Computed values

1. Sn3 Sr2 Zn1 (Pmm2): DFT-r2SCAN optical dielectric constant (real part, 633 nm) 7.3, optical dielectric constant (imaginary part, 633 nm) 18
2. ordered Mg₀.₇₅Zn₀.₂₅O (P4/mmm), lithium on the magnesium site (LiMg), Wyckoff site 2h, x = 0.5, y = 0.5, z = 0.25: r²SCAN with HSE06 band edges (remark: further charges may be stable) number of unpaired electrons in the 0 charge state 1, number of unpaired electrons in the -1 charge state 0.00
3. Cu1 Ga4 Ni5 (P4/mmm), (001) in-plane biaxial strain of -0.8%: DFT-PBEsol density of states N(E) averaged over approximately EF ± 0.2 eV 0.473 states/eV per atom, average in-plane normal stress (+ tensile, − compressive) -0.502 GPa
4. Cd2 Mg1 Te7 Zn4 (R3m), at a pressure of 2 GPa: DFT-HSE06 volumetric change -4.126 %
5. Ga1 Pd1 Zr1 (P-6m2): SG4 Fermi velocity averaged over the Fermi surface 4.677 10⁵ m/s
6. InTiSbO6 (P-31c), holes: r²SCAN with spin–orbit coupling (remark: The holes are so heavy that they may hop rather than move in bands, which the calculation assumes) highest power factor normalised by the relaxation time at 300 K 27 ×10¹⁰ W/(m K² s), highest power factor normalised by the relaxation time at 600 K 32 ×10¹⁰ W/(m K² s), highest power factor normalised by the relaxation time at 900 K 33 ×10¹⁰ W/(m K² s)
7. B1 K1 O8 S2 (P4/ncc): DFT-r2SCAN strongest IR peak position 1017 cm^-1, integrated molar absorption coefficient of the strongest IR band 2495 km/mol, total integrated IR intensity 7846 km/mol, frequency of the highest polar LO mode 1421 cm^-1
8. C3 Ca3 Se1 (11-20) (P-6m2), film thickness 8.1 Å: DFT-r2SCAN surface energy γ 0.82 J m-2